compound  space group  theory  magnetization M [μ_B/atom]
CoMn₄O₈  C2/m, #12  r2SCAN+U  1.15